{"formula": "cobalt metastannate (CoSnO₃)", "sg": "#161", "xc": "PET-OMat-S (machine-learned potential)", "remark": "not the ground state", "volume of the unit cell (hexagonal axes) [Å³]": 349.7, "number of formula units Z": 6}